| Compound | Symmetry | Functional | DOS(E_F) (with SOC) [per eV per atom] |
|---|---|---|---|
| Pd5AuAs | P4/mmm, No. 123 | r2SCAN | 0.44 |
| Cu2InTe3 | Imm2 | r2SCAN+rVV10 | 0.42 |